DFT results

We ran r²SCAN on the point defect In<sub>B</sub> (next to 2 C) in boron carbide (B<sub>13</sub>C<sub>2</sub>) (sublattice concentration 1/26) and found that its ΔE<sub>sub</sub> is 2.99 eV.

When the Ag<sub>2</sub>F<sub>5</sub> (001) surface (space group P-1) (outermost layer F, subsurface F and 2 Ag, from the bulk band edges) is calculated with HSE06, the conduction band minimum below the vacuum level is 7.09 eV.